First-principles data

With r2SCAN, we obtain for Ca3(BO3)As in R-3c a total magnetic moment of 0.00 μB per formula unit.